First-principles data

tetragonal SnO<sub>2</sub>(100)/tetragonal ZrO<sub>2</sub>(001) was studied in r2SCAN+rVV10 with HSE06 band edges, where its valence band offset E<sub>v</sub>(SnO<sub>2</sub>) − E<sub>v</sub>(ZrO<sub>2</sub>) equals 0.25 eV and its conduction band offset E<sub>c</sub>(SnO<sub>2</sub>) − E<sub>c</sub>(ZrO<sub>2</sub>) equals -2.59 eV.